Crystal  Space group  Functional  Remark  Result
cerium tetraboride  P4/mbm  RPBE  -  magnetic moment per formula unit 0.00 μB
FeHfNi₆  P4/mmm  PBEsol+SOC  another spin order may be lower  net magnetic moment 4.59 μB per formula unit
CrCu₆O₈  P1̄  DFT (r2SCAN)  -  magnetic moment 0.00 μB/formula unit
Ru11ReO48  P1  r2SCAN+rVV10  the magnetic order is undecided  total spin moment 1.00 μB per formula unit
F₂ISb  Pca2₁  r2SCAN+D4  -  magnetic moment per formula unit 0.00 μB
MgCdCoAs2O8  P1  DFT (PBEsol)  another spin order may be lower  net moment m per formula unit 3.00 μB
CdNp₂O₉Rb₃  P3̄m1  DFT (r2SCAN)  -  net magnetic moment 0.00 μB per formula unit
CaNi₄O₈  R3̄m  mBEEF  other calculations of this phase find no net moment  magnetic moment per formula unit 1.98 μB
trirutile Cr₂O₆Te  -  hybrid DFT (HSE06)  other calculations of this phase find no net moment  total magnetic moment per formula unit 6.00 μB
CoCuIn  P3m1  DFT (r2SCAN)  -  total magnetic moment 0.00 μB per formula unit
Bi₂O₇OsY  Amm2  DFT (r2SCAN)  -  total spin moment 0.00 μB per formula unit
Mg5P2Te2  P-4m2  r2SCAN+rVV10  -  net magnetic moment 0.00 μB/formula unit
KU2Te6  Immm  DFT (PBEsol)  another spin order may be lower  net magnetic moment 3.78 μB/formula unit
HgPd₃S₄  Pm3̄n  DFT (r2SCAN)  -  net magnetic moment 0.00 μB/formula unit
BeLi₂S₄Si  I4̄  DFT (r2SCAN)  -  total magnetic moment per formula unit 0.00 μB
β-bismuth ferrite  Pnma  r2SCAN+U  -  total magnetic moment per formula unit 0.00 μB
Ag2MgGeO4  I-4  DFT (r2SCAN)  -  net moment m per formula unit 0.00 μB
Be₁₅Ni₈Zr₆  Fm3̄m  DFT (PBE)  -  net moment 0.00 μB/formula unit
Hf₂TcTi  Fm3̄m  DFT (PBEsol)  the magnetic order is undecided  net moment m per formula unit 0.00 μB
AgAsMnTe₄Zn  I4̄  hybrid DFT (HSE06)  another spin order may be lower  total magnetic moment 5.00 μB per formula unit
kamiokite (Fe₂Mo₃O₈)  -  PBE0  in its own antiferromagnetic order  total magnetic moment 0.00 μB/formula unit
albite (AlNaO₈Si₃)  -  DFT (r2SCAN)  -  net moment 0.00 μB/formula unit
As₂Li₄Y  R3̄m  DFT (r2SCAN)  -  magnetic moment per formula unit 0.00 μB
Ca₂S₅Y₂  Cmcm  r2SCAN+rVV10  -  magnetic moment 0.00 μB/formula unit
KSb3O4Br2  Amm2  DFT (r2SCAN)  -  net moment per formula unit 0.00 μB
Ti3Cu4  I4/mmm  WC  -  total spin moment 0.34 μB/formula unit
CrIr₄Ti₈V₃  Pm3̄m  DFT (PBEsol)  another spin order may be lower  total magnetic moment per formula unit 3.95 μB
tetrataenite (FeNi)  -  DFT (PBEsol)  -  magnetic moment per formula unit 3.16 μB
Ni₃SiW₂  R3̄m  DFT (r2SCAN)  -  net moment per formula unit 1.28 μB
Nb₂Ti  P3̄m1  r2SCAN+D4  -  total spin moment 0.00 μB per formula unit
Pd2BiTe  P-6m2  DFT (r2SCAN)  -  total magnetization 0.00 μB per formula unit
AlBN₂  I4̄2d  DFT (r2SCAN)  -  net moment per formula unit 0.00 μB